At the PET-OMat, harmonic, at constant volume, on a structure that the potential relaxed and DFT didn't level, SrCuMn2O5 (Pnma) shows a harmonic heat capacity at 298 K by a learned potential of 182.7 J/(mol K).
At the PBEsol+DMFT level, Ni6BSn2(111) surface (Fm-3m) (8.7 Å film) shows an electronic specific heat coefficient C_el/T of 16.650 mJ/(mol K²).
According to r2SCAN, ScRhCuZn (I-4m2) has an E above hull of 98 meV atom⁻¹, a cohesive energy of 4.22 eV atom⁻¹, a Fermi-level density of states of 0.40 per eV per atom, a bare electronic specific heat coefficient γ of 3.80 mJ/(mol K²) and a mass per unit volume of 7.85 g/cm^3.
At the r2SCAN level, La5Ga2Sn5 (C2/m) shows an E above hull of 51 meV atom⁻¹, a cohesive energy of 4.28 eV atom⁻¹, a Fermi-level density of states of 0.47 per eV per atom, a bare electronic specific heat coefficient γ of 13.3 mJ/(mol K²), a mass per unit volume of 6.68 g/cm^3 and a formation energy E_f calculated with spin–orbit coupling (SOC) of -0.818 eV atom⁻¹.